Simulation summary

With r2SCAN, we obtain for intermetallic VIrAl₂ (space group P4/mmm) a net spin moment of 0.0 μB/atom. Calculations on the silver manganese titanium sulfide AgMnTiS₄ (space group Imma) with r2SCAN yield a net spin moment of 0.6 μB/atom. Calculations on AlGeO₃ (space group P2₁/c) with HSE06 yield a net spin moment of 0.0 μB/atom. With r2SCAN, we obtain for Sr₂CuO₂Cl₂ (SCOC) (space group I4/mmm) a net spin moment of 0.0 μB/atom. Calculations on intermetallic Nb₃Tc₄Ga₂ (space group I4/mmm) with PBEsol yield a net spin moment of 0.0 μB/atom. Calculations on intermetallic Ni₂RuPt (space group I4̄m2) with r2SCAN yield a net spin moment of 0.3 μB/atom. Calculations on Al2GeO5 (space group Pnnm) with HSE06 yield a net spin moment of 0.0 μB/atom. Calculations on the sodium thallium copper chloride NaTlCuCl₆ (space group C2) with r²SCAN+rVV10 yield a net spin moment of 0.0 μB/atom. With PBEsol, we obtain for NaCrHfTe4 (space group Cm) (spins ferromagnetic) a net spin moment of 0.4 μB/atom. Calculations on the (001) surface of YCo2In (space group Pmma) (21.2 Å film) with HSE06 yield a net spin moment of 0.9 μB/atom. With r²SCAN+rVV10, we obtain for the silver palladium chloride AgPd₃Cl₈ (space group C2/m) a net spin moment of 0.0 μB/atom. With r2SCAN, we obtain for intermetallic HfV₆Sn₆ (space group P6/mmm) a net spin moment of 0.1 μB/atom. Calculations on Ca₄Ni₃(CN)₂C (space group C2/m) with r2SCAN yield a net spin moment of 0.0 μB/atom. Calculations on the manganese nickel germanide MnNi₆Ge (space group Fm3̄m) with r2SCAN yield a net spin moment of 0.8 μB/atom. With r²SCAN+U, we obtain for RaPu(PO4)2 (space group C2/c) a net spin moment of 0.3 μB/atom. With HSE06, we obtain for V₂O₃ (divanadium trioxide) (space group Ia3̄) a net spin moment of 0.0 μB/atom. Calculations on Tl3Sc5O12 (space group P1) with r2SCAN yield a net spin moment of 0.0 μB/atom. Calculations on stumpflite (PtSb) with r2SCAN yield a net spin moment of 0.0 μB/atom. With r²SCAN+U, we obtain for BaFe₂O₄ (barium monoferrite) (space group Cc) a net spin moment of 0.0 μB/atom. Calculations on a (110) slab of chromium tantalum carbide CrTaC₂ (space group P4/mmm) (8.6 Å thin film) with r²SCAN+SOC (remark: doubtful) yield a net spin moment of 0.6 μB/atom. Calculations on the sodium silver copper fluoride Na₃Ag₃CuF₈ (space group C2/m) with r²SCAN+U yield a net spin moment of 0.1 μB/atom. With r2SCAN, we obtain for the titanium iron antimonide Ti₆FeSb₂ (space group P6̄2m) a net spin moment of 0.1 μB/atom. Calculations on a (100) slab of EuC₂ (europium dicarbide) (space group I4/mmm) (5.7 Å thin film) with r²SCAN+SOC yield a net spin moment of 2.3 μB/atom. Calculations on intermetallic LaMgCo₂ (space group Amm2) with r2SCAN yield a net spin moment of 0.0 μB/atom.